## BaLaCu2Ge2 (space group No. 99)
HSE12s results
unit cell volume: 144.3 Å³
number of atoms in the cell: 6

## NbRh (space group No. 11)
PET-OMAD-S (machine-learned potential) results
unit cell volume (Z = 2): 61.90 Å³

## Nb12MoAl3 (space group No. 47)
DFT-r2SCAN results
conventional cell volume: 279.2 Å³
number of atoms in the cell: 16

## WMoVCrC2 (space group No. 99)
vdW-DF3-opt1 results
unit cell volume (Z = 1): 65.79 Å³

## Pt9Zn2Sb (space group P4/mmm)
DFT (LDA) results
cell volume (12 atoms): 177.7 Å³

## YGa3Al2N6 (space group No. 156)
DFT-PBEsol results
unit cell volume (Z = 1): 144.2 Å³

## Hf3TiC2N2 (space group No. 99)
PET-OMAD-S (machine-learned potential) results
volume of the unit cell: 90.90 Å³
number of formula units Z: 1

## antifluorite Rb2Te (space group Fm-3m)
HSEsol results
unit cell volume: 599.3 Å³
number of atoms in the cell: 12